ZnS/HgxMg1−xS (x = 0.3125) on Zn0.3125Mg0.6875S(001)
functional: HSE06 + spin-orbit coupling
band offset CBM(Hg0.3125Mg0.6875S) − CBM(ZnS): -0.774 eV
band offset VBM(ZnS) − VBM(Hg0.3125Mg0.6875S): 0.218 eV
theoretical bandgap of ZnS: 3.107 eV
theoretical bandgap of Hg0.3125Mg0.6875S: 2.551 eV

F1 H1 K2 (space group P4/mmm, No. 123), point defect Cs_{K} (next to 4 F and 2 H), 1 in 16
functional: r²SCAN
substitutional energy: 0.3 eV

Au1 Cd3 Li8 (space group Cm, No. 8)
functional: r²SCAN
shortest Li–Au bond length: 2.73 Å
distance between nearest lithium atoms: 2.80 Å
shortest Li–Cd bond length: 2.87 Å

ML SnS2/Au(100) interface
functional: r²SCAN+rVV10
unrelaxed interfacial cleavage energy: 0.719 J/m²
vertical separation dz at the interface: 2.396 Å
WF of the contact: 5.162 eV
vacuum-level shift ΔE_vac upon sheet adsorption: -0.066 eV

Sr5CaTe6 (space group C2/m)
functional: r²SCAN+rVV10
average atomic basin volume of strontium from Bader analysis: 20.5 Å3
average atomic basin volume of calcium from Bader analysis: 15.4 Å3
average atomic basin volume of tellurium from Bader analysis: 52.7 Å3

Cl3F (space group Cmc21)
functional: PBEsol+D3
lowest zone-center optical phonon frequency (negative if imaginary): -29.41 cm-1

m-ZrO2, H_{i}–Sc_{Zr} center
functional: HSE06
metastable transition level ε(2-/-) measured from the VBM: 3.29 eV
metastable transition level ε(2-/-) measured down from the CBM: 1.91 eV

Cu2 Ir1 Zn5 (space group I4/mmm, No. 139)
functional: r²SCAN
shear modulus: 55.1 GPa
E-modulus: 147 GPa
Poisson's coefficient ν: 0.34
D_calc: 10.3 g/cm3
modulus of hydrostatic compression: 150 GPa
universal elastic anisotropy index: 3.1

Mg1 Ni1 O2 (space group I41/amd, No. 141), at 600 K
functional: r²SCAN+U
phonon frequency below which 50% of the heat is carried: 79 cm-1
phonon frequency below which 90% of the heat is carried: 261 cm-1

chalcostibite CuSbS2 (space group Pnma, No. 62)
functional: perturbation theory (r²SCAN)
ion-clamped dielectric constant passed to AMSET: 12.3

Cu2 Si2 Zn1 (space group C2/m, No. 12), on the lattice of Ag2ZnSi2
functional: PBEsol
electronic DOS in a window of about ±0.2 eV centered on the Fermi energy: 0.431 states/eV per atom

H2 Pb1 S2 (space group Pm, No. 6)
functional: r²SCAN
E_f: -0.3 eV atom⁻¹

Pd3 S4 (space group R-3m, No. 166)
functional: r²SCAN+rVV10
E_f: -0.2 eV atom⁻¹

Cl2 F1 La1 (space group C2/c, No. 15)
functional: r²SCAN shifted to the HSE06 gap
photon energy at which the direct absorption coefficient reaches 1 μm⁻¹: 6.58 eV
theoretical E_onset − Eg: 0.08 eV
photon energy at which the direct absorption coefficient reaches 10 μm⁻¹: 6.71 eV
absorption coefficient at 589 nm from direct transitions: 0.00 per μm
ideal solar conversion efficiency of a 0.5 micron thick PV cell without phonon-assisted absorption: 0.0 %

Mg3 Ru1 Sc4 (space group P4/mmm, No. 123)
functional: r²SCAN
volume: 22 Å^3/atom

Cu1 Li1 Zn6 (space group Pmm2, No. 25)
functional: r²SCAN
imaginary dielectric function ε2 (interband only) at 0.5 eV: 118
imaginary dielectric function ε2 (interband only) at 0.75 eV: 38
imaginary dielectric function ε2 (interband only) at 1 eV: 16
imaginary dielectric function ε2 (interband only) at 1.25 eV: 8.7
imaginary dielectric function ε2 (interband only) at 1.5 eV: 7.4
imaginary dielectric function ε2 (interband only) at 2 eV: 23

Cu4CdZnSn2S8 (space group P-42m)
functional: r²SCAN
electron DOS mass mde: 0.10 m_0
effective density of states at the conduction band edge at 300 K: 7.9e+17 per cm³
energy distance from the lowest conduction band to the next: 1.13 eV
hole effective mass: 0.83 m_0
valence-band density-of-states effective mass: 1.9 m_0
valence band effective density of states Nv at 300 K: 6.3e+19 per cm³

Co1 O24 P6 Sb2 V3 (space group P1, No. 1)
functional: r²SCAN+U
number of electrons in occupied 3d states per Co atom: 7.2
occupied Co 3d band center relative to the valence band maximum: -3.25 eV
number of electrons in occupied 3d states per V atom: 3.0
occupied V 3d band center relative to the valence band maximum: -3.11 eV
number of electrons in occupied 5s states per Sb atom: 1.7
occupied Sb 5s band center relative to the valence band maximum: -7.88 eV

Ge1 Pd2 Pt1 (space group P4/mmm, No. 123)
functional: r²SCAN
EFG Vzz (Pd): -8.83 ×10²¹ V/m²
quadrupole asymmetry parameter for palladium: 0.14
unsigned quadrupole coupling constant (QCC) of Pd: 141 MHz
highest NQR transition frequency for Pd: 42.1 MHz
quadrupole asymmetry parameter for germanium: 0.00

glassy titanium-silicon-nitrogen (55 at.% Ti, 20 at.% Si and 25 at.% N)
functional: r²SCAN
remark: a learned potential made the glass; not converged
absolute thermoelectric power at 300 K: -2.6 uV/K

Zn2GeSe4 (space group I-42m)
functional: r²SCAN
E_f: -0.6 eV atom⁻¹

Cl6 K3 Mg1 Na1 (space group R-3c, No. 167)
functional: r²SCAN+rVV10
EFG Vzz (K): -0.81 ×10²¹ V/m²
quadrupole asymmetry parameter for potassium: 0.83
unsigned quadrupole coupling constant (QCC) of K: 1.18 MHz
highest NQR transition frequency for K: 0.652 MHz
EFG Vzz (Na): -0.58 ×10²¹ V/m²
quadrupole asymmetry parameter for sodium: 0.00

Ga2 Mg3 Rh1 (space group Immm, No. 71)
functional: r²SCAN
real relative permittivity (n² − k²) at 633 nm: -6.7
optical dielectric constant (imaginary part, 633 nm): 11

Br8 Na1 Pu1 Sn2 (space group P-1, No. 2)
functional: HSE06
theoretical VBM–CBM gap: 2.7 eV